Computed values

1. lithium selenide (Pnma): r²SCAN+D4 unit cell volume (Z = 4) 198.6 Å³, volume per atom 16.55 Å³
2. VAlN2H (P-6m2): PBEsol unit cell volume 43.97 Å³, number of formula units Z 1
3. intermetallic HfPtCu (Cmcm): r2SCAN unit cell volume 197.2 Å³, number of formula units Z 4
4. intermetallic MgZnAl (P-62m): PBEsol unit cell volume 157.2 Å³, number of atoms in the cell 9
5. NaMgP (sodium magnesium phosphide) (P4/nmm): r2SCAN unit cell volume (6 atoms) 127.7 Å³
6. intermetallic AlIn (Pm-3m): r2SCAN unit cell volume 43.32 Å³, number of formula units Z 1
7. Ca3MgO4 (calcium magnesium oxide) (Pm-3m): r2SCAN unit cell volume 102.9 Å³, number of atoms in the cell 8, volume per atom 12.86 Å³
8. TiPdSi4 (titanium palladium silicide) (Amm2): SevenNet-l3i5 (machine-learned potential) unit cell volume 175.0 Å³, number of atoms in the cell 12
9. CaSrSn2Se6 (calcium strontium tin selenide) (Imm2): PET-MAD-S 1.6 (machine-learned potential) unit cell volume (20 atoms) 556.3 Å³
10. RbTlTe2 (rubidium thallium telluride) (I4/mcm): r²SCAN+rVV10 unit cell volume (16 atoms) 582.2 Å³
11. Hf6BeGe2 (P-62m): r2SCAN unit cell volume (9 atoms) 169.8 Å³
12. Ru2TiSi (ruthenium titanium silicide) (Fm-3m): LDA unit cell volume 205.1 Å³, number of atoms in the cell 16
13. Li2Fe5S8 (lithium iron sulfide) (P2): r²SCAN+rVV10 unit cell volume (Z = 1) 295.2 Å³, volume per atom 19.68 Å³
14. CaYbCo4Ge4 (calcium ytterbium cobalt germanide) (Cmmm): HSE06 unit cell volume 316.0 Å³, number of atoms in the cell 20
15. SrAg2S2 (strontium silver sulfide) (P-3m1): r2SCAN unit cell volume 111.5 Å³, number of formula units Z 1, volume per atom 22.30 Å³
16. La(N3)3 (P-1): r2SCAN unit cell volume 197.4 Å³, number of formula units Z 1, volume per atom 19.74 Å³
17. diamond cubic Si (Fd-3m): r2SCAN unit cell volume 161.3 Å³, number of atoms in the cell 8
18. Sc3AlN (scandium aluminum nitride) (Cmmm): optB86b-vdW unit cell volume 342.6 Å³, number of atoms in the cell 20, volume per atom 17.13 Å³
19. BaSrCu2P2 (barium strontium copper phosphide) (P-3m1): PET-OMAD-S (machine-learned potential) unit cell volume (6 atoms) 127.6 Å³
20. NaLi2F3 (sodium lithium fluoride) (P21/m): SevenNet-l3i5 (machine-learned potential) unit cell volume (12 atoms) 120.8 Å³
21. Tb3Al (Pm-3m): PBE unit cell volume (Z = 1) 106.4 Å³
22. Na2MnAs2 (sodium manganese arsenide) (Ibam): r2SCAN unit cell volume (Z = 4) 478.0 Å³
23. LiTaCoH5 (lithium tantalum cobalt hydride) (Imm2): r2SCAN unit cell volume (16 atoms) 116.0 Å³
24. Ti4S5Te3 (P3m1): r²SCAN+rVV10 unit cell volume (12 atoms) 270.5 Å³